Formula & Space group & Method & Minimum U–S interatomic distance [angstrom] & Minimum Ca–S interatomic distance [angstrom] & Minimum Ba–S interatomic distance [angstrom] \\
\hline
Ba3CaU2S9 & P-3m1 & r²SCAN+rVV10 & 2.52 & 2.66 & 3.56 \\